Compound & Symmetry & Functional & Change in cohesive energy on going from DFT to auxiliary-field QMC [eV/atom] \\
\hline
InP & - & AFQMC on cohesion (against r2SCAN) & 0.12 \\
monoclinic AlGaO$_3$ & C2/m & AFQMC on cohesion (against r2SCAN) & 0.01 \\